Compound, Space group, Case, Method, ΔE vs. the undeformed cell [meV/atom], Average in-plane stress (tensile positive) [GPa]
Nb2SeS, Cm, "+2% biaxial strain in the (001) plane, other dimensions held", PET-MAD-S 1.6 (machine-learned potential), 12.88, 5.828